At the r2SCAN shifted to the HSE06 gap level, AgIrS2 (space group R-3m) shows a RI (long-wavelength limit) of 3.09, an electronic dielectric constant of 9.53, a real part of the complex refractive index at 589 nm of 3.74, a Δn(λ → ∞) of 0.020, a birefringence at 589 nm of 0.433 and an absorption threshold for vertical transitions at α = 1 μm⁻¹ of 2.14 eV. According to r2SCAN+rVV10 shifted to the HSE06 gap, HgC4N2H4Cl2 (space group No. 12) has a RI (long-wavelength limit) of 1.88, an electronic dielectric constant of 3.53, a real part of the complex refractive index at 589 nm of 1.93, a Δn(λ → ∞) of 0.236, a birefringence at 589 nm of 0.266 and a νd of 23. At the r2SCAN+U shifted to the HSE06 gap level, RbBa2V2F11 (space group No. 139) shows a RI (long-wavelength limit) of 1.49, an electronic dielectric constant of 2.22, a real part of the complex refractive index at 589 nm of 1.50, a Δn(λ → ∞) of 0.023, a birefringence at 589 nm of 0.024 and a νd of 77. At the r2SCAN+rVV10 shifted to the HSE06 gap level, Tl3ErSc2Te6 (space group No. 12) shows a RI (long-wavelength limit) of 3.15, an electronic dielectric constant of 9.91, a real part of the complex refractive index at 589 nm of 3.88, a Δn(λ → ∞) of 0.109, a birefringence at 589 nm of 0.086 and an absorption threshold for vertical transitions at α = 1 μm⁻¹ of 1.77 eV. According to r2SCAN+rVV10 shifted to the HSE06 gap, C16H28CuN2O10S4 (space group No. 2) has a RI (long-wavelength limit) of 1.78, an electronic dielectric constant of 3.17, a real part of the complex refractive index at 589 nm of 1.84, a Δn(λ → ∞) of 0.323, a birefringence at 589 nm of 0.407 and an absorption threshold for vertical transitions at α = 1 μm⁻¹ of 3.28 eV. According to r2SCAN shifted to the HSE06 gap, Ga3Al2P3S3 (space group No. 25) has a RI (long-wavelength limit) of 2.56, an electronic dielectric constant of 6.56, a real part of the complex refractive index at 589 nm of 2.72, a Δn(λ → ∞) of 0.020, a birefringence at 589 nm of 0.032 and an absorption threshold for vertical transitions at α = 1 μm⁻¹ of 3.33 eV. According to r2SCAN+rVV10 shifted to the HSE06 gap, ordered Y2Se0.5S2.5 (space group No. 71) has a RI (long-wavelength limit) of 2.47, an electronic dielectric constant of 6.09, a real part of the complex refractive index at 589 nm of 2.64, a Δn(λ → ∞) of 0.062, a birefringence at 589 nm of 0.130 and an absorption threshold for vertical transitions at α = 1 μm⁻¹ of 2.37 eV. According to r2SCAN shifted to the HSE06 gap, Na4Y3ScO8 (space group No. 166) has a RI (long-wavelength limit) of 1.81, an electronic dielectric constant of 3.27, a real part of the complex refractive index at 589 nm of 1.84, a Δn(λ → ∞) of 0.091, a birefringence at 589 nm of 0.097 and a νd of 42. According to r2SCAN shifted to the HSE06 gap with spin–orbit coupling, TlCaBiCl6 (space group No. 163) has a RI (long-wavelength limit) of 1.93, an electronic dielectric constant of 3.72, a real part of the complex refractive index at 589 nm of 2.01, a Δn(λ → ∞) of 0.020, a birefringence at 589 nm of 0.019 and a νd of 14. At the r2SCAN+rVV10 shifted to the HSE06 gap level, Cs2KTl3Cl6 (space group No. 12) shows a RI (long-wavelength limit) of 1.83, an electronic dielectric constant of 3.35, a real part of the complex refractive index at 589 nm of 1.88, a Δn(λ → ∞) of 0.035, a birefringence at 589 nm of 0.038 and a νd of 26. At the r2SCAN+rVV10 shifted to the HSE06 gap level, C4H4O4 (space group No. 14) shows a RI (long-wavelength limit) of 1.70, an electronic dielectric constant of 2.88, a real part of the complex refractive index at 589 nm of 1.73, a Δn(λ → ∞) of 0.496, a birefringence at 589 nm of 0.552 and a νd of 26. At the r2SCAN shifted to the HSE06 gap level, Rb2TlErF6 (space group No. 14) shows a RI (long-wavelength limit) of 1.54, an electronic dielectric constant of 2.36, a real part of the complex refractive index at 589 nm of 1.55, a Δn(λ → ∞) of 0.003, a birefringence at 589 nm of 0.004 and a νd of 48. According to r2SCAN+rVV10 shifted to the HSE06 gap, C7H2NBr3 (space group P21/m) has a RI (long-wavelength limit) of 1.91, an electronic dielectric constant of 3.65, a real part of the complex refractive index at 589 nm of 1.98, a Δn(λ → ∞) of 0.578, a birefringence at 589 nm of 0.664 and a νd of 17. According to r2SCAN+U shifted to the HSE06 gap, Sr4Fe3MoO12 (space group No. 123) has a RI (long-wavelength limit) of 2.67, an electronic dielectric constant of 7.12, a real part of the complex refractive index at 589 nm of 2.14, a Δn(λ → ∞) of 0.420, a birefringence at 589 nm of 0.647 and an absorption threshold for vertical transitions at α = 1 μm⁻¹ of 1.24 eV. According to r2SCAN+rVV10 shifted to the HSE06 gap, C15H15N5O3Zn (space group P-1) has a RI (long-wavelength limit) of 1.75, an electronic dielectric constant of 3.06, a real part of the complex refractive index at 589 nm of 1.80, a Δn(λ → ∞) of 0.331, a birefringence at 589 nm of 0.397 and a νd of 16. At the r2SCAN shifted to the HSE06 gap level, nadorite (PbSbO2Cl) shows a RI (long-wavelength limit) of 2.26, an electronic dielectric constant of 5.11, a real part of the complex refractive index at 589 nm of 2.35, a Δn(λ → ∞) of 0.091, a birefringence at 589 nm of 0.078 and a νd of 17. In experiments on it, the refractive index is 2.35 (nadorite, at 589 nm).